melt-quenched amorphous Al0.35Ti0.07Te0.58O1.82 by r2SCAN+rVV10 (remark: a learned potential made the glass) -> harmonic heat capacity at 100 K 0.195 J g⁻¹ K⁻¹, harmonic heat capacity at 150 K 0.282 J g⁻¹ K⁻¹, harmonic heat capacity at 200 K 0.351 J g⁻¹ K⁻¹, harmonic heat capacity at 250 K 0.405 J g⁻¹ K⁻¹, harmonic heat capacity at 300 K 0.445 J g⁻¹ K⁻¹, harmonic heat capacity at 400 K 0.500 J g⁻¹ K⁻¹
amorphous C34Si29H19N18 at 2.584 g/cm³ by r2SCAN+rVV10 (remark: a learned potential made the glass) -> harmonic heat capacity at 500 K 1.14 J g⁻¹ K⁻¹, harmonic heat capacity at 600 K 1.24 J g⁻¹ K⁻¹